First-principles data

orthorhombic Ag₃MgY₄ [#47] by r²SCAN → D(EF) 0.70 per eV per atom
orthorhombic CmTiMoO₆ [#33] by r2SCAN+U → rigidity modulus 83 GPa, elastic modulus 214 GPa
a-Si₁₀As₄₈Te₄₂ by a learned potential → mass density (ρ) 4.911 g cm⁻³, number density 32.019 atoms/nm³, MCN 2.738
ZnMnO(AsO4) [Pnma] by r2SCAN+U → second-order elastic constant C11 69.7 GPa, second-order elastic constant C12 36.1 GPa, second-order elastic constant C13 43.9 GPa, second-order elastic constant C22 128 GPa, second-order elastic constant C23 76.4 GPa, second-order elastic constant C33 170 GPa
hexagonal Au₂CaSrAs₂ [#187] by r2SCAN+rVV10 → incompressibility 69 GPa
rhombohedral MnSiF₆ [#148], 300 K by r2SCAN+U → wavenumber below which vibrational modes carry 50% of the heat current 49 1/cm, wavenumber below which vibrational modes carry 90% of the heat current 221 1/cm
orthorhombic CaMn₂O₁₀P₂ [#70] by r2SCAN+U (remark: without LO-TO splitting) → highest-frequency Γ mode without LO–TO splitting 1133 1/cm
rhombohedral Sn₂Cd₃Se₄Te [#160] by GGA-PBEsol → E_f -0.4 eV atom⁻¹
triclinic TaIn₂KCl₈ [#2] by HSE → calculated lowest direct bandgap 1.60 eV, calculated Eg (with SOC) 1.29 eV, calculated direct band gap with SOC 1.54 eV
tetragonal Al₃In₄AgSr₂ [#115] by r²SCAN → E_f -0.3 eV atom⁻¹
triclinic Cr₂NbV₃P₆O₂₄ [#1] by r2SCAN+U → magnetic moment per atom 0.1 μB/atom
tetragonal Zn₆CuSr [#123] by r²SCAN → 3d orbital population per Cu atom (occupied states) 9.8, normalized first moment of the occupied Cu 3d projected density of states about EF -3.32 eV, 3d orbital population per Zn atom (occupied states) 10, normalized first moment of the occupied Zn 3d projected density of states about EF -7.39 eV
rhombohedral SnNiF₆ [#148] by PBEsol+U (remark: without LO-TO splitting) → highest-frequency Γ mode without LO–TO splitting 600 1/cm
orthorhombic SnNi₂Nb₂ [#65] by r²SCAN → orbital-resolved DOS at EF for Nb 4d (eV⁻¹ per Nb atom) 0.76, orbital-resolved DOS at EF for Ni 3d (eV⁻¹ per Ni atom) 0.47, orbital-resolved DOS at EF for Sn 5s (eV⁻¹ per Sn atom) 0.030, orbital-resolved DOS at EF for Sn 5p (eV⁻¹ per Sn atom) 0.20
Pd14AgSb [P4/mmm] by r²SCAN → distance between nearest palladium atoms 2.77 Å, minimum Pd–Sb interatomic distance 2.79 Å, minimum Pd–Ag interatomic distance 2.80 Å
hexagonal VW₃Te₈ [#187] by BEEF-vdW → maximum local spin moment 0.973 Bohr magnetons